DFT results

## TiNa2Br6 (space group P-31m)
DFT-HSE06 results
calculated band gap: 2.52 eV

## PbSb2O6 (space group P-31m), +2% biaxial strain in the (0001) plane
GLLB-SC results
conduction-band effective mass: 0.47 m_e